First-principles data

[r2SCAN] Pb4Sn3S7 (space group Imm2): volume of the conventional unit cell (28 atoms) = 722.0 Å³, volume per atom = 25.79 Å³
[LDA] GaAl3P2As2 (space group Cmm2): volume of the unit cell = 339.1 Å³, number of formula units Z = 2, volume per atom = 21.19 Å³
[PBEsol] Hf2ZnC (space group P6_3/mmc): conventional cell volume (Z = 2) = 127.4 Å³
[PBEsol] Cr5Fe3 (space group Cmmm) (remark: doubtful): unit cell volume = 174.8 Å³, number of atoms in the cell = 16, volume per atom = 10.92 Å³
[rVV10] Ti2ZrMoSe8 (space group P2/m): cell volume V (Z = 1) = 276.4 Å³
[HISS+SOC] defect stannite ZnGa2Se4 (space group I-42m): volume of the unit cell = 333.2 Å³, number of atoms in the cell = 14, volume per atom = 23.80 Å³
[MACE-MPA-0 (machine-learned potential)] Nb2CrFe (space group Fm-3m): volume of the unit cell = 233.8 Å³, number of atoms in the cell = 16
[r2SCAN+rVV10] La2PdGa3 (space group Pmc2_1): unit cell volume (12 atoms) = 265.2 Å³
[r2SCAN+D3(BJ)] C8H6S2 (space group P2_1/c): volume of the unit cell = 365.9 Å³, number of formula units Z = 2
[r2SCAN] Na2AgSiO4 (space group P4/nmm): volume of the conventional unit cell = 228.8 Å³, number of formula units Z = 2
[PBEsol] NaTaSe2 (space group P-6m2): unit cell volume = 79.84 Å³, number of atoms in the cell = 4, volume per atom = 19.96 Å³
[LDA] Sc3SeS2 (space group Immm): volume of the unit cell = 208.3 Å³, number of atoms in the cell = 12
[r2SCAN] GaF3 (space group R-3c): unit cell volume (hexagonal axes) = 276.5 Å³, number of atoms in the cell = 24
[PBEsol+D3(BJ)-ATM] thorianite (ThO2): conventional cell volume = 169.4 Å³, number of formula units Z = 4, volume per atom = 14.12 Å³
[r2SCAN] Rb2KAsClF5 (space group I4mm): volume of the conventional unit cell (20 atoms) = 513.5 Å³
[PBEsol] ScTiIn (space group Cmcm): unit cell volume (Z = 4) = 242.0 Å³
[HSE06+D3(BJ)] C6H8N3S5Re (space group P-1): cell volume V = 624.7 Å³, number of atoms in the cell = 46
[GFN1-xTB (tight binding)] ZrTi5N6 (space group P4/mmm): unit cell volume = 111.5 Å³, number of atoms in the cell = 12
[N12] InPO4 (space group C222_1) (remark: doubtful: it relaxed to a cell whose proportions differ from the given one's by over 8%): unit-cell volume (Z = 4) = 424.8 Å³, volume per atom = 17.70 Å³
[r2SCAN+rVV10] Ge (space group Cmcm): unit-cell volume = 181.9 Å³, number of atoms in the cell = 8
[PET-OMat-S (machine-learned potential)] Co3Cu3Cd2N2 (space group P-4m2): cell volume V (Z = 1) = 118.8 Å³
[vdW-DF2] WTi3Se8 (space group P-6m2): unit cell volume (12 atoms) = 296.2 Å³
[HSEsol] braggite (PdPt3S4): unit cell volume (16 atoms) = 265.6 Å³
[PET-OMAD-S+D3(BJ) (machine-learned potential)] ordered Ge0.25Si0.75O2 (space group P3): unit-cell volume = 190.1 Å³, number of atoms in the cell = 12